{"formula": "barium tellurite", "sg": "No. 11", "xc": "r2SCAN", "magnetic moment [μB/formula unit]": 0.00}